DFT results

## ZrMnO4 (P2_1/c), pressurized to 1.5 GPa
r²SCAN results
hole eff. mass (directional harmonic avg.): 2.570 m_0
highest spin moment of any atom: 2.788 Bohr magnetons

## Li2Ba2SbBi (P-6m2)
PBEsol results
hole eff. mass (directional harmonic avg.): 0.147 m_0
VRH shear modulus G: 24.12 GPa
isotropic Young's modulus in the Voigt–Reuss–Hill (VRH) scheme: 57.67 GPa
elastic stiffness c11: 69.89 GPa
elastic stiffness c12: 13.08 GPa

## BaSn3O4 (P-62c)
WC results
hole eff. mass (directional harmonic avg.): 0.761 m_0

## NaLiB2C2 (P-3m1), (3,3) superlattice
PBEsol results
hole eff. mass (directional harmonic avg.): 0.589 m_0

## aluminum selenide (Cmc2_1)
HSE06+D3(BJ) results
hole eff. mass (directional harmonic avg.): 0.632 m_0
VRH shear modulus G: 24.88 GPa
isotropic Young's modulus in the Voigt–Reuss–Hill (VRH) scheme: 63.23 GPa
ν_VRH: 0.271

## Si6H16O4P2 (P-1)
r2SCAN+D3(BJ) results
hole eff. mass (directional harmonic avg.): 1.827 m_0

## C6H14Se5 (C2), pressurized to 3 GPa
LDA results
remark: doubtful
hole eff. mass (directional harmonic avg.): 1.322 m_0

## CuGa3P2S2 (P-4m2)
AK13 results
hole eff. mass (directional harmonic avg.): 0.719 m_0

## CH3Br (P2_1/c), lattice parameters set to CH3Cl values
PBEsol+D3(BJ) results
remark: doubtful
hole eff. mass (directional harmonic avg.): 2.592 m_0

## MgBe3Ge4P8 (C2)
r²SCAN results
hole eff. mass (directional harmonic avg.): 0.312 m_0

## Zn2MnNbO6 (P1)
r²SCAN results
hole eff. mass (directional harmonic avg.): 1.317 m_0
VRH shear modulus G: 74.21 GPa
isotropic Young's modulus in the Voigt–Reuss–Hill (VRH) scheme: 194.2 GPa
highest spin moment of any atom: 3.405 Bohr magnetons
ν_VRH: 0.309
longitudinal sound velocity vl (polycrystalline): 6.794 km s⁻¹

## CsRbAgSb (P21/m)
r²SCAN results
hole eff. mass (directional harmonic avg.): 1.896 m_0

## Na2Sc2S3Te (C2)
r²SCAN results
remark: doubtful: it relaxed to a cell whose proportions differ from the given one's by over 8%
hole eff. mass (directional harmonic avg.): 1.979 m_0

## Rb2CaSnO4 (P2/m)
mBEEF results
remark: doubtful
hole eff. mass (directional harmonic avg.): 1.509 m_0

## Hf2TiSnS8 (C2/m), sheet, 1 layer
r²SCAN results
hole eff. mass (directional harmonic avg.): 0.361 m_0

## SnPt2Se6 (C2/m)
LDA results
hole eff. mass (directional harmonic avg.): 0.415 m_0

## Ba2SrV2O8 (R-3m)
SOGGA results
hole eff. mass (directional harmonic avg.): 2.503 m_0

## Hf2SnSSe5 (P3m1), -1% biaxial strain parallel to (0001)
MGGAC results
hole eff. mass (directional harmonic avg.): 0.327 m_0

## ZrGeSiN4 (Imma), +0.5% biaxial strain parallel to (001)
PBEsol results
hole eff. mass (directional harmonic avg.): 0.721 m_0
energy difference ΔE with respect to the unstrained lattice: 0.665 meV/atom
average in-plane normal stress (+ tensile, − compressive): 2.037 GPa

## TlAlF6 (R-3)
TASK results
remark: doubtful
hole eff. mass (directional harmonic avg.): 2.785 m_0

## calcium zirconate (R-3c)
v2-sregTM results
hole eff. mass (directional harmonic avg.): 0.772 m_0

## LaYPd2O5 (Pm)
r2SCAN+D3(BJ)-ATM results
remark: doubtful
hole eff. mass (directional harmonic avg.): 4.173 m_0

## NaNCO (Cmcm), pressurized to 8 GPa
HSE06+D3 results
remark: doubtful
hole eff. mass (directional harmonic avg.): 2.933 m_0

## RaAlO6I (P312)
r²SCAN results
remark: doubtful
hole eff. mass (directional harmonic avg.): 2.467 m_0

## Y2LaScS6 (C2/m)
PBEsol results
hole eff. mass (directional harmonic avg.): 0.490 m_0